First-principles data

Task: estimate the r2SCAN+U result for FePO4 [Pna21].
Answer: d_NN(P–O) 1.53 Å and d_NN(Fe–O) 1.86 Å

Q: What does r²SCAN give for Ca2IrZn [Amm2]?
A: The d_NN(Ir–Zn) is 2.46 Å, the d_NN(Ca–Zn) is 2.99 Å and the d_NN(Ca–Ir) is 3.00 Å.

Q: What does r²SCAN give for Au5In [Cmmm]?
A: The distance between nearest gold atoms is 2.90 Å and the d_NN(Au–In) is 2.92 Å.

Q: What does r²SCAN give for Ti2Te [Pnnm]?
A: The d_NN(Ti–Te) is 2.74 Å.

Q: What does r2SCAN+rVV10 give for C9H13NO2S [P21]?
A: The d_NN(H–N) is 1.02 Å, the d_NN(C–H) is 1.08 Å, the distance between nearest carbon atoms is 1.39 Å and the d_NN(O–S) is 1.44 Å.

Task: estimate the r²SCAN result for Sc4Pd3Zn2 [C2/m].
Answer: d_NN(Pd–Zn) 2.65 Å and d_NN(Sc–Pd) 2.65 Å

Task: estimate the r2SCAN+rVV10 result for C8H6BrN3O [P-1].
Answer: d_NN(C–H) 1.08 Å, distance between nearest nitrogen atoms 1.13 Å, d_NN(C–O) 1.22 Å, distance between nearest carbon atoms 1.38 Å and d_NN(C–Br) 1.89 Å

Q: What does r²SCAN give for NiAs2O [P21/m]?
A: The d_NN(Ni–O) is 1.87 Å, the d_NN(Ni–As) is 2.36 Å and the distance between nearest arsenic atoms is 2.49 Å.

Task: estimate the r²SCAN result for SrBePaN3 [P21/m].
Answer: d_NN(Be–N) 1.66 Å, d_NN(Pa–N) 2.26 Å and d_NN(Sr–N) 2.68 Å

Task: estimate the r2SCAN+rVV10 result for Hg3SeS2 [Cc].
Answer: d_NN(Hg–S) 2.54 Å and d_NN(Hg–Se) 2.65 Å

Q: What does r²SCAN give for HfZn2 [P-62m]?
A: The distance between nearest zinc atoms is 2.51 Å and the d_NN(Hf–Zn) is 2.78 Å.

Q: What does r²SCAN give for YMgIr4 [F-43m]?
A: The distance between nearest iridium atoms is 2.62 Å, the d_NN(Mg–Ir) is 3.08 Å and the d_NN(Y–Ir) is 3.08 Å.

Task: estimate the r²SCAN result for La2Pd5Zn [I4mm].
Answer: d_NN(Pd–Zn) 2.49 Å and d_NN(La–Pd) 3.00 Å

Task: estimate the r²SCAN result for Na2Mn2As2O [I4/mmm].
Answer: d_NN(Mn–O) 2.06 Å, d_NN(Na–O) 2.49 Å and d_NN(Mn–As) 2.65 Å

Q: What does r²SCAN give for KCo2Se3 [P21/m]?
A: The d_NN(Co–Se) is 2.35 Å and the d_NN(K–Se) is 3.30 Å.

Task: estimate the r²SCAN result for Li3Cd2RuO6 [C2/m].
Answer: d_NN(Ru–O) 1.97 Å, d_NN(Li–O) 2.00 Å and d_NN(Cd–O) 2.31 Å